Calculated properties

## tetragonal Pa (protactinium) (I4/mmm)
DFT (r2SCAN) results
shortest Pa–Pa bond length: 3.18 angstrom

## monoclinic TiO (C2/m)
r2SCAN+U results
average vibrational frequency of the titanium atoms: 265 cm-1
average vibrational frequency of the oxygen atoms: 433 cm-1

## tetragonal ordered Mg0.5Zn0.5S (I-42d), at 300 K
DFT (r2SCAN) results
cubic-to-harmonic force ratio in percent at classical thermal displacements: 21
4ph percentage of the scattering rate of heat-carrying modes: 9
percentage contribution of tunneling to thermal conductivity: 1

## CdO (Fm-3m)
DFT (LDA) results
formation energy per atom: -1.25 eV per atom
measured: formation enthalpy = -256.1 kJ/mol (298 K)

## Heusler Ni2ZrSn
PBEsol + spin-orbit coupling results
superconducting critical temperature Tc at μ* = 0.10: 3.5 K
superconducting critical temperature Tc at μ* = 0.16: 1.9 K

## monoclinic Y6InAs2Te3 (C2/m)
r2SCAN+rVV10 results
Y–As nearest-neighbor distance: 2.87 angstrom
Y–In nearest-neighbor distance: 2.99 angstrom
Y–Te nearest-neighbor distance: 3.06 angstrom

## Ba8Sr2AgAu3O16 (P-4m2)
DFT (r2SCAN) results
net magnetic moment μ: 0.00 Bohr magnetons per atom

## orthorhombic Mg2InN (Cmcm)
DFT (r2SCAN) results
remark: elastically unstable
C11: 190 GPa
C12: 13.4 GPa
C13: 37.6 GPa
C22: 81.5 GPa
C23: 60.5 GPa
C33: 120 GPa

## tetragonal Sr4Bi2O (I4/mmm), p-type transport
HSE06 + spin-orbit coupling results
thermoelectric power at 600 K and a carrier density of 1e+18 cm⁻³: 493 μV/K
thermoelectric power at 600 K and a carrier density of 1e+19 cm⁻³: 301 μV/K
thermoelectric power at 600 K and a carrier density of 1e+20 cm⁻³: 135 μV/K

## orthorhombic Rb2CuTaSe4 (Fddd)
r2SCAN+rVV10 results
mean onsite force constant of the rubidium atoms: 24 N/m
mean onsite force constant of the copper atoms: 75 N/m
mean onsite force constant of the tantalum atoms: 387 N/m
mean onsite force constant of the selenium atoms: 126 N/m

## tetragonal V2FePd (P4/mmm)
DFT (r2SCAN) results
reflection dip wavelength λ_dip: 560 nm
reflectivity at the dip wavelength: 59 %

## tetragonal YPd9Au2 (P4/mmm)
DFT (r2SCAN) results
shear modulus G: 47.1 GPa
Young's modulus: 129 GPa
ν: 0.37
theoretical density: 12.4 g/cm³
bulk modulus of elasticity: 161 GPa
universal anisotropy factor AU: 1.3

## cubic Hf3Ni3Sb4 (I-43d)
r2SCAN, of the electrons alone, at long wavelengths results
double refraction: 0.000
optical index n: 5.301

## monoclinic HfZrVTe6 (Cm), spins ferromagnetic
vdW-DF-cx results
density of electronic states g(E) within roughly 0.4 eV on either side of the Fermi level: 0.536 states/eV per atom
near-EF spin polarization: 55.00 %
largest local magnetic moment (spin contribution): 1.784 Bohr magnetons

## SrCa2Mg (P4mm)
DFT (r2SCAN) results
ħω_p: 4.10 eV
root mean square (RMS) electron velocity on the Fermi surface: 5.15 ×10⁵ m/s
bulk resistivity × electron mean free path: 16.3 ×10⁻¹⁶ Ω m²
smallest intraband plasma frequency: 4.05 eV
maximum plasma frequency: 4.20 eV
ρλ along the most favorable axis: 15.2 ×10⁻¹⁶ Ω m²

## monoclinic BaMo2O4(PO4)2 (P2_1/c)
DFT (r2SCAN) results
vibrational free energy F_vib at T = 50 K: 86 meV/atom
vibrational free energy F_vib at T = 100 K: 84 meV/atom
vibrational free energy F_vib at T = 200 K: 75 meV/atom
vibrational free energy F_vib at T = 298 K: 59 meV/atom
vibrational free energy F_vib at T = 600 K: -21 meV/atom
vibrational free energy F_vib at T = 1000 K: -179 meV/atom